When FeN₄ in No. 2 (-2% biaxial strain in the (001) plane) is calculated with PET-OMat-S (machine-learned potential), the lowest ω_opt(Γ) (< 0 if imaginary) is 364.4 cm-1.
When Cd4ZnS4Se in R3m is calculated with LMBJ, the CBM effective mass is 0.24 m_e.
When Ga₅W₂ in No. 127 is calculated with r2SCAN, the average W vibrational frequency ω_av is 136 cm-1 and the average Ga vibrational frequency ω_av is 157 cm-1.
When Pd₈Ge₂As in No. 71 is calculated with r2SCAN, the average Bader charge of Pd is -0.14 e, the average Bader charge of Ge is 0.47 e and the average Bader charge of As is 0.18 e.
When ZnTiHf in No. 107 is calculated with r2SCAN, the ΔH_f is -0.18 eV atom⁻¹.
When InAlCr2O6 in R3 is calculated with r²SCAN+U, the square root of the c-axis mean-square displacement (MSD) of In at 298 K is 0.063 Å, the u_rms of In perpendicular to c at 298 K is 0.057 Å, the square root of the c-axis mean-square displacement (MSD) of Al at 298 K is 0.060 Å, the u_rms of Al perpendicular to c at 298 K is 0.057 Å, the square root of the c-axis mean-square displacement (MSD) of Cr at 298 K is 0.054 Å and the u_rms of Cr perpendicular to c at 298 K is 0.052 Å.
We ran SevenNet-0 (machine-learned potential) on Sc₄SeS₂ in No. 166 (remark: without LO-TO splitting) and found that its ω_max(Γ) is 249 cm-1.
When Gd on CdTe(110) is calculated with r2SCAN, the interfacial energy γ is -1.98 J m-2.